| Formula | Symmetry | System | Functional | Result | lab value |
|---|---|---|---|---|---|
| AcPaNi<sub>2</sub>Si<sub>2</sub> | P-3m1 | - | r2SCAN | number of electrons in occupied 5f states per Pa atom 1.6; centre of gravity of the occupied Pa 5f states with respect to the Fermi energy -1.33 eV; number of electrons in occupied 3d states per Ni atom 8.8; centre of gravity of the occupied Ni 3d states with respect to the Fermi energy -2.10 eV; number of electrons in occupied 3p states per Si atom 2.9; centre of gravity of the occupied Si 3p states with respect to the Fermi energy -2.57 eV | - |
| YCuZn<sub>2</sub>Te<sub>4</sub>(11-20) surface | R3m | - | r2SCAN+rVV10 | surface energy 0.6 J m⁻² | - |
| B2 TiRh | Pm-3m | - | r2SCAN | formation enthalpy -0.8 eV atom⁻¹ | TiRh (phase not stated): formation enthalpy = -143 kJ/mol (calorimetry at 1400 K, high-temperature mixing calorimetry) |
| CrB-type ThRh | - | - | r2SCAN | average QTAIM charge of Th 1.53 e; average QTAIM charge of Rh -1.53 e | - |
| AgCuHgGeSe<sub>4</sub> | I-4 | +1% biaxial (100) strain at constant perpendicular cell length | r2SCAN | strain energy per atom 1.838 meV atom⁻¹; half-trace of the in-plane stress tensor (compression negative) 1.162 GPa | - |
| CuZn<sub>3</sub>InS<sub>5</sub> | P1 | H<sub>i</sub> | r2SCAN with HSE06 band edges | charge-state transition level (1−/1+) referenced to the VBM 1.56 eV; charge-state transition level (1−/1+) under the CBM 0.62 eV | - |
| Ti2MoAu | P4/mmm | - | r2SCAN | DOS at the Fermi level 0.79 per eV per atom | - |
| Cs3RbMn2Br8 | P-3m1 | - | r2SCAN+U+rVV10 | m* of holes parallel to the (001) plane 4.1 m0 | - |